First-principles data

* Li2CdSnS4 (Pmn21), tin-on-lithium antisite defect: HSE06 hybrid DFT (remark: further charges may be stable) (3+/+) level relative to the valence band maximum 1.06 eV, (3+/+) level's depth below the conduction band minimum 2.01 eV, (+/-) level relative to the valence band maximum 2.70 eV, (+/-) level's depth below the conduction band minimum 0.36 eV
* Zn8TeSe7 (F-43m), zinc vacancy, site 16e at 0.62 0.62 0.62: r²SCAN with HSE06 band edges (remark: further charges may be stable) (-/2-) level relative to the valence band maximum 0.66 eV, (-/2-) level's depth below the conduction band minimum 1.47 eV
* m-HfO2, hafnium-site lutetium complexed with an interstitial fluorine atom: r2SCAN meta-GGA (remark: the host may rearrange around Lu_Hf–F_i(-1); Lu_Hf–F_i can rearrange into a lower defect) (-/2-) level relative to the valence band maximum 0.94 eV
* Ag3P11 (Cm), P vacancy, site 4b at 0.33 0.28 0.27: DD-RSH-CAM (remark: further charges may be stable) (+/-) level relative to the valence band maximum 0.97 eV, (+/-) level's depth below the conduction band minimum 0.49 eV
* Mg2Zn3SeS4 (I-4m2), magnesium vacancy: HSE06 hybrid DFT (remark: further charges may be stable) (2+/0) level relative to the valence band maximum 0.64 eV, (2+/0) level's depth below the conduction band minimum 2.89 eV, acceptor ionization energy (0/-) 1.26 eV, (0/-) level's depth below the conduction band minimum 2.26 eV, (-/2-) level relative to the valence band maximum 1.66 eV, (-/2-) level's depth below the conduction band minimum 1.86 eV
* Hg3ZnS4 (P-43m), mercury-site lanthanum: DD-RSH-CAM (+/0) level relative to the valence band maximum 1.28 eV, donor ionization energy (+/0) 0.00 eV
* Li3SbO4 (P2/c), oxygen vacancy, site 4g at 0.26 0.14 0.02: HSE06 hybrid DFT (remark: further charges may be stable) (2+/0) level relative to the valence band maximum 2.44 eV, (2+/0) level's depth below the conduction band minimum 2.71 eV
* Cd2SnGeP4 (I-4), Li on Cd's site, site 2c at 0 0.5 0.25: r²SCAN with HSE06 band edges acceptor ionization energy (0/-) 0.03 eV, (0/-) level's depth below the conduction band minimum 1.37 eV
* PdP2 (C2/c), phosphorus-site selenium: HSE06 hybrid DFT (remark: further charges may be stable) (+/0) level relative to the valence band maximum 1.00 eV, donor ionization energy (+/0) 0.00 eV
* α-Sr3(PO4)2 (R-3m), S on O's site, site 6c at 0 0 0.33: HSE06 hybrid DFT (2+/0) level relative to the valence band maximum 1.65 eV, (2+/0) level's depth below the conduction band minimum 5.79 eV, (0/2-) level relative to the valence band maximum 6.28 eV, (0/2-) level's depth below the conduction band minimum 1.16 eV
* HgCd2S3 (Cc), Li on Hg's site: DD-RSH-CAM (remark: further charges may be stable) (+/-) level relative to the valence band maximum 0.49 eV, (+/-) level's depth below the conduction band minimum 1.45 eV
* α-Al2O3 (R-3c), La on Al's site next to Ti on Al's site: HSE06 hybrid DFT acceptor ionization energy (0/-) 6.15 eV, (0/-) level's depth below the conduction band minimum 1.96 eV, (-/2-) level relative to the valence band maximum 8.02 eV, (-/2-) level's depth below the conduction band minimum 0.09 eV
* Pb2ZrTiO6 (R3m), oxygen-site hydrogen, site 9b at 0.17 0.83 0.29: DD-RSH-CAM (+/0) level relative to the valence band maximum 2.82 eV, donor ionization energy (+/0) 1.53 eV
* PtO2 (P63mc), Cl on O's site, site 2b at 1/3 2/3 0.39: HSE06 hybrid DFT (+/0) level relative to the valence band maximum 1.94 eV, donor ionization energy (+/0) 1.10 eV
* NdCuS2 (P21/c), neodymium vacancy: HSE06 hybrid DFT (remark: further charges may be stable; 4f levels left out) (+/-) level relative to the valence band maximum 0.18 eV, (+/-) level's depth below the conduction band minimum 1.88 eV, (-/3-) level relative to the valence band maximum 0.60 eV, (-/3-) level's depth below the conduction band minimum 1.47 eV
* orthorhombic Bi2Se3 (Pnma), selenium-site fluorine, site 4c at 0.22 0.25 0.3: DD-RSH-CAM (+/0) level relative to the valence band maximum 1.47 eV, donor ionization energy (+/0) 0.00 eV
* K2Na4Be2O5 (P42/mnm), K vacancy: DD-RSH-CAM (remark: further charges may be stable) acceptor ionization energy (0/-) 2.36 eV, (0/-) level's depth below the conduction band minimum 4.26 eV
* Ca4P6O19 (P-1), oxygen-site fluorine, site 2i at 0.18 0.97 0.44: r²SCAN with HSE06 band edges (+/-) level relative to the valence band maximum 4.49 eV, (+/-) level's depth below the conduction band minimum 2.95 eV
* wurtzite ZnO, zinc-site magnesium complexed with the oxygen vacancy: PBE0 (2+/0) level relative to the valence band maximum 2.13 eV
* wurtzite BN, boron-site beryllium: r²SCAN with HSE06 band edges (remark: further charges may be stable) acceptor ionization energy (0/-) 0.35 eV, (0/-) level's depth below the conduction band minimum 6.18 eV; vs lab value: BN (cubic (zincblende), F-43m): defect level above the valence band 0.23 eV (single crystal, for Be, acceptor, activation energy from electrical properties); BN (cubic, F-43m): defect level above the valence band 0.23 eV (for Be, acceptor, activation energy)
* zinc-blende GaAs (F-43m), Si on Ga's site next to interstitial H: HSE06 hybrid DFT (2+/0) level relative to the valence band maximum 0.24 eV, (2+/0) level's depth below the conduction band minimum 1.11 eV
* BaZn2(AsO4)2 (P21/c), Al on Zn's site, site 4e at 0.08 0.69 0.06: DD-RSH-CAM (+/-) level relative to the valence band maximum 6.68 eV, (+/-) level's depth below the conduction band minimum 1.17 eV
* MgZn2S3 (Imm2), magnesium-site aluminum: r²SCAN with HSE06 band edges (+/0) level relative to the valence band maximum 3.64 eV, donor ionization energy (+/0) 0.05 eV, acceptor ionization energy (0/-) 3.67 eV, (0/-) level's depth below the conduction band minimum 0.02 eV
* a-La18.18O63.64Si18.18, oxygen-site nitrogen, mean over sites: HSE06 hybrid DFT (remark: this method failed its lab check; a learned potential made the glass) (+/0) level relative to the valence band maximum 1.86 eV, donor ionization energy (+/0) 3.98 eV, acceptor ionization energy (0/-) 2.11 eV, (0/-) level's depth below the conduction band minimum 3.72 eV, (+/-) level relative to the valence band maximum 1.99 eV, (+/-) level's depth below the conduction band minimum 3.85 eV